We ran r2SCAN meta-GGA on Ca2Hf3O8 (space group C2/m) (at 600 K) and found that its κ$_{L}$ ∥ a (within one 100 nm grain) is 2.0 W/m·K, its lattice thermal conductivity along the b axis within a single 100 nm grain is 2.8 W/m·K and its lattice contribution to the thermal conductivity along c within one grain of size 100 nm is 3.2 W/m·K.